DFT results

Within r2SCAN+rVV10, TaSb3S8 (R-3m) (remark: without LO-TO splitting) is found to have a highest optical phonon frequency at Γ of 357 1/cm.

Within r2SCAN+rVV10, CaYAgSe3 (P21/m) (remark: without LO-TO splitting) is found to have a highest optical phonon frequency at Γ of 214 1/cm.